Computed values

CsCuSb2Cl8 in P-1 by r²SCAN+rVV10 -> unit-cell volume 355.8 Å³, number of formula units Z 1
TiPoO4 in C2/c by r²SCANh -> unit-cell volume 281.8 Å³, number of formula units Z 4, volume per atom 11.74 Å³
NiCu2Sn4 in C2/m by r²SCAN+rVV10 -> conventional cell volume 261.3 Å³, number of atoms in the cell 14, volume per atom 18.66 Å³
ScHf3N4Te2 in P-3m1 by DFT-PBEsol -> cell volume 324.0 Å³, number of atoms in the cell 20, volume per atom 16.20 Å³
GaPO4 in I-4 by hybrid DFT (HSE06) -> volume of the conventional unit cell (Z = 2) 185.3 Å³, volume per atom 15.44 Å³
Sn2SbSe2I3 in C2/m by r²SCAN+rVV10 -> volume of the unit cell (32 atoms) 1078 Å³
CaAg2Se2 in P-3m1 by DFT (r2SCAN) -> volume of the unit cell 116.0 Å³, number of atoms in the cell 5, volume per atom 23.19 Å³
Se in P3_121 by r²SCAN+D3(BJ) -> unit cell volume (3 atoms) 81.00 Å³, volume per atom 27.00 Å³
C10H10I2N2Pd in C2/m by rVV10 (remark: doubtful: the cell isn't fully relaxed) -> unit-cell volume (Z = 2) 634.7 Å³
VMoN2 in P-3m1 by PET-OMat-S (machine-learned potential) -> unit-cell volume (4 atoms) 37.58 Å³
MnCuPo2 in P4/nmm by DFT (r2SCAN) -> volume of the unit cell 229.2 Å³, number of formula units Z 2
Li2AuZn in F-43m by DFT (r2SCAN) -> volume of the conventional unit cell (Z = 4) 233.8 Å³
MnCo5Al6 in Cmmm by DFT (r2SCAN) (remark: doubtful) -> unit cell volume (Z = 2) 283.3 Å³, volume per atom 11.80 Å³
Ag3SbO4 in P-43n by AM05 -> volume of the conventional unit cell 243.8 Å³, number of formula units Z 2, volume per atom 15.24 Å³
Cu3InC in Pm-3m by hybrid DFT (HSE06) -> conventional cell volume (Z = 1) 65.26 Å³
TaNb5Bi6 in Cm by DFT (r2SCAN) -> cell volume V (Z = 2) 551.8 Å³
Bi2SnSe5 in P1 by rVV10 -> volume of the unit cell (8 atoms) 266.8 Å³, volume per atom 33.35 Å³
rutile GeO2 in P4_2/mnm by hybrid DFT (HSE06) -> cell volume V (Z = 2) 55.62 Å³, volume per atom 9.270 Å³
Be7AlAsTe7 in Pmm2 by r²SCAN+rVV10 -> unit cell volume 359.4 Å³, number of formula units Z 1
Hf3Zr2S2Se8 in Cm by MACE-MPA-0+D3(BJ) (machine-learned potential) -> unit-cell volume 707.6 Å³, number of formula units Z 2
C15 LaIr2 by PET-OMAD-S (machine-learned potential) -> volume of the conventional unit cell (24 atoms) 449.3 Å³
Zn2IBr3 in P-4m2 by MACE-MPA-0 (machine-learned potential) -> cell volume V 168.0 Å³, number of formula units Z 1
Na2LiPSe4 in I-4 by PET-OMat-S (machine-learned potential) -> conventional cell volume 406.7 Å³, number of formula units Z 2
Mg2RhIn2 in Ibam by DFT (r2SCAN) -> cell volume V (Z = 4) 430.4 Å³, volume per atom 21.52 Å³